DFT results

P-31c Ti3O(0001) on Fm-3m MgS(100) by r2SCAN+rVV10 (remark: this method failed a lab check: work of separation) → work of separation 1.76 J/m2
Ga3AlPAs3 (R3m), +2.4% biaxial strain in the (11-20) plane by hybrid DFT (HSE06) (remark: without LO-TO splitting) → highest Γ-point phonon frequency 369 cm^-1
Cd2As3I (No. 15), electron carriers by r2SCAN + spin-orbit coupling → Seebeck coefficient at 300 K and a carrier concentration of 1e+18 cm⁻³ -403 μV K⁻¹, Seebeck coefficient at 300 K and a carrier concentration of 1e+19 cm⁻³ -214 μV K⁻¹, Seebeck coefficient at 300 K and a carrier concentration of 1e+20 cm⁻³ -79 μV K⁻¹, Seebeck coefficient at 300 K and a carrier concentration of 1e+21 cm⁻³ -26 μV K⁻¹
ScAgAuAl (F-43m) by DFT (r2SCAN) → formation energy -0.56 eV per atom
Fr3Lu(PO4)2 (No. 164), Zr-for-Lu substitution by hybrid DFT (HSE06) → ε(+/0) − Ev 4.85 eV, Ec − ε(+/0) 1.23 eV
KAmSe4 (P4/nbm), at 300 K by r2SCAN+rVV10 → phonon frequency below which 50% of the heat is carried 41 cm^-1, phonon frequency below which 90% of the heat is carried 102 cm^-1
Ag2Ga2GeO6 (No. 12), free holes by HSE06 + spin-orbit coupling → Seebeck coefficient at 600 K and a carrier concentration of 1e+18 cm⁻³ 710 μV K⁻¹, Seebeck coefficient at 600 K and a carrier concentration of 1e+19 cm⁻³ 512 μV K⁻¹, Seebeck coefficient at 600 K and a carrier concentration of 1e+20 cm⁻³ 314 μV K⁻¹, Seebeck coefficient at 600 K and a carrier concentration of 1e+21 cm⁻³ 123 μV K⁻¹
RbAgPtCl6 (P312) by hybrid DFT (HSE06) → calculated VBM–CBM gap 2.67 eV